antimonselite (Sb$_{2}$Se$_{3}$), substitutional Al on the Sb site (Al$_{Sb}$), 4c site (0.36, 0.25, 0.96), most favorable growth conditions for this defect by r²SCAN+rVV10 with HSE06 band edges (remark: further charges may be stable) -> formation energy (charge 0, Fermi level at VBM) 0.56 eV
AgLiAl2Se4 in I-4 by MACE-MPA-0 (machine-learned potential) -> volume 25 Å³/atom
VGaFe$_{2}$ in P4/mmm by SevenNet-l3i5 (machine-learned potential) (remark: without LO-TO splitting) -> highest-frequency Γ mode without LO–TO splitting 286 cm^-1
WC-type RuB, (10$\bar{1}$1) surface, terminated by Ru over B by r2SCAN -> WF 4.8 eV
TaFeB$_{3}$ in Cmcm by r2SCAN -> volume 9 Å³/atom
As$_{3}$BN$_{4}$ in P$\bar{4}$3m by SevenNet-0 (machine-learned potential) (remark: without LO-TO splitting) -> highest-frequency Γ mode without LO–TO splitting 861 cm^-1
BaLa$_{2}$ZnS$_{5}$ in I4/mcm, vacancy on the Zn sublattice (V$_{Zn}$) by DD-RSH-CAM -> transition level ε(+2/0) measured from the VBM 0.83 eV, transition level ε(+2/0) measured down from the CBM 1.79 eV, transition level ε(0/-2) measured from the VBM 1.12 eV, transition level ε(0/-2) measured down from the CBM 1.51 eV
BeGeN$_{2}$ in Pna2$_{1}$, substitutional O on the N site (O$_{N}$), 4a site at x = 0.07, y = 0.12, z = 0.37, in equilibrium with the competing phases the host would decompose into by r²SCAN with HSE06 band edges -> formation energy (charge +1, Fermi level at VBM) -0.52 eV, formation energy (charge 0, Fermi level at VBM) 3.39 eV, formation energy (charge -1, Fermi level at VBM) 6.71 eV
ScFeCo$_{2}$C in P4/mmm by r2SCAN -> bulk modulus 166 GPa
RuIn$_{3}$ in P4$_{2}$/mnm by PET-OMat-S (machine-learned potential) -> lowest ω$_{opt}$(Γ) (< 0 if imaginary) 48.13 cm^-1
C8H17BrN2 in P21 by HSE06 -> calculated bandgap 6.1 eV
Ca$_{3}$Cu$_{2}$Ge$_{3}$ in Cmcm by r2SCAN -> Drude plasma frequency 3.29 eV, r.m.s. Fermi speed 4.81 ×10⁵ m/s, electrical resistivity times electron MFP 22.8 ×10⁻¹⁶ Ω m², lowest plasma frequency ω$_{p}$ 2.47 eV, largest intraband plasma frequency 4.25 eV, ρλ along the most favorable axis 14.0 ×10⁻¹⁶ Ω m²